DFT results

Cs3TiBr6 (C2/c) by r2SCAN+U+rVV10 -> G 5.0 GPa, Young's modulus 13.2 GPa, Poisson's ratio 0.31, D_calc 3.79 g/cm3, bulk modulus under hydrostatic loading 8.9 GPa, universal anisotropy index A^U 2.3
Cs12(HF)(SH)6(SeH)4Te (Pm), (10-1) surface, another cut by r2SCAN+rVV10 -> surface formation energy 0.24 J/m^2
NiAg5 (Cmmm) by r²SCAN -> volume 16.1 Å^3/atom
HfPd5Si (P4/mmm) by r²SCAN -> unscreened Drude plasma frequency ħω_p 3.01 eV, minimum unscreened plasma energy over polarizations 2.88 eV, opaque-surface solar absorptance α_sol 45 %, visible light transmittance of a 10 nm film 13 %, hyperbolic window width 0.00 eV, average interband contribution to Im(ε) in the 800–2500 nm range 19
C14H12Br4 (P-1) by r2SCAN+rVV10 -> energy separation between the two highest valence bands 0.47 eV
NdScGe (I4/mmm) by r²SCAN -> vibrational Helmholtz energy A_vib at 50 K 25 meV atom⁻¹, vibrational Helmholtz energy A_vib at 100 K 20 meV atom⁻¹, vibrational Helmholtz energy A_vib at 200 K -2 meV atom⁻¹, vibrational Helmholtz energy A_vib at 298 K -35 meV atom⁻¹, vibrational Helmholtz energy A_vib at 600 K -182 meV atom⁻¹, vibrational Helmholtz energy A_vib at 1000 K -437 meV atom⁻¹
AgInGeTe4 (I-4), p-type conduction by HSE06 with spin–orbit coupling -> Seebeck coefficient (1e+18 cm⁻³ doping, 900 K) 609 μV/K, Seebeck coefficient (1e+19 cm⁻³ doping, 900 K) 420 μV/K, Seebeck coefficient (1e+20 cm⁻³ doping, 900 K) 235 μV/K, Seebeck coefficient (1e+21 cm⁻³ doping, 900 K) 94 μV/K
Al4N2AsSb (Pmm2), +1% biaxial strain parallel to (100) by r²SCAN (remark: doubtful: the k-mesh, or the interpolation on it, may be too coarse) -> volume 16.7 Å^3/atom
C2H3N3S (P21/c) by r2SCAN+rVV10 -> electron effective mass m_n* (density of states) 6.4 m₀, effective density of states for electrons at T = 300 K 4.1e+20 per cm³, ΔE to next CB 0.00 eV, m_h* 18 m₀, m_dh* 21 m₀, N_v at 300 K 2.4e+21 per cm³
Re3SnS4Te4 (R3m) by DFT-LDA (remark: doubtful: it includes the strain energy of another functional's geometry) -> formation energy -0.36 eV per atom
ScSbTe (Pnma) by r2SCAN+rVV10 -> mean Bader charge on scandium atoms 1.59 e, mean Bader charge on antimony atoms -0.55 e, mean Bader charge on tellurium atoms -1.05 e
FrRb2H3 (P-3m1) by r2SCAN+rVV10 -> electron effective mass m_n* (density of states) 1.2 m₀, effective density of states for electrons at T = 300 K 3.2e+19 per cm³, ΔE to next CB 1.12 eV, m_h* 0.82 m₀, m_dh* 0.92 m₀, N_v at 300 K 2.2e+19 per cm³
Rb2LiCoH6 (P-3m1) by r²SCAN -> rms displacement of H along c at 298 K 0.172 Å, 298 K rms displacement ⟨u_⊥c²⟩^(1/2) of hydrogen atoms 0.180 Å
BaZnAlSi2 (I-4m2) by r²SCAN -> Im ε_inter at ħω = 3 eV 20, Im ε_inter at ħω = 5 eV 7.5
Na2BaPbO4 (I-42m) by r²SCAN -> electron effective mass 0.53 m₀
barium tetratitanate (Pmmn), O-site vacancy, Wyck. 4e, frac. coords [0.25, 0.6, 0.94] by r2SCAN with HSE06 band edges (remark: further charges may be stable) -> trap level E_t − E_v (+/2+) 3.64 eV, trap depth E_c − E_t (+/2+) 0.79 eV